[r²SCAN] Y4Pd15Sb (yttrium palladium antimonide) [P4/mmm, #123]: volume = 17.0 Å³ per atom
[r2SCAN with HSE06 band edges] BaAl(BO3)F2 [P-62c], B vacancy, in the growth that favours it most: formation energy with Fermi level at valence band top (charge -3) = 16.64 eV
[r2SCAN+U] BiNi2BP2O10 [P2_1/m, #11]: shear modulus = 65.2 GPa, Young's modulus = 166 GPa, Poisson ratio = 0.27, density = 5.39 g/cm³, hydrostatic bulk modulus = 121 GPa, universal anisotropy index = 0.54 [observed: BiNi2BP2O10 (phase not stated): density = 5.37 g/cm³ (single crystal, calculated from X-ray cell)]
[r²SCAN] TaIrSi [F-43m]: mean phonon frequency (Ta) = 165 cm-1, mean phonon frequency (Ir) = 157 cm-1, mean phonon frequency (Si) = 307 cm-1
[r2SCAN+rVV10] Tl2Te3 (thallium telluride) [C2/c, #15], (001) face, outermost layer a half layer of Te, subsurface Te and Tl, from the bulk band edges: surface ionization energy = 4.76 eV
[r²SCAN] YNi2As2 (yttrium nickel arsenide) [I4/mmm, #139]: formation energy = -0.82 eV per atom
[r2SCAN+rVV10] CsAuPSe2S [C2/m]: volume = 28.9 Å³ per atom
[r²SCAN] intermetallic MgPd3 [Fm-3m, #225]: plasma frequency = 2.41 eV, rms Fermi velocity = 3.81 ×10⁵ m/s, resistivity times mean free path = 38.1 ×10⁻¹⁶ Ω m²
[BLYP] CsAgCaTe2 (cesium silver calcium telluride) [I-4m2, #119]: computed smallest direct gap = 1.786 eV
[r²SCAN] Sc3RhS6 (scandium rhodium sulfide) [R-3, #148]: shear modulus = 47.9 GPa, Young's modulus = 119 GPa, Poisson ratio = 0.24, density = 3.61 g/cm³, hydrostatic bulk modulus = 76.2 GPa, universal anisotropy index = 0.15
[GGA-PBEsol] Be2CuAlTe4 (beryllium copper aluminum telluride) [I-42m, #121], pressurized to 3 GPa: lowest optical phonon at the zone centre (negative if imaginary) = 71.53 cm⁻¹, mean electronic relative permittivity = 8.719, long-wavelength refractive index (mean over directions) = 2.953
[r²SCAN] Mg3AlB8 (magnesium aluminum boride) [P6/mmm, #191]: nearest neighbours (B–B) = 1.76 Å, nearest neighbours (Al–B) = 2.36 Å, nearest neighbours (Mg–B) = 2.46 Å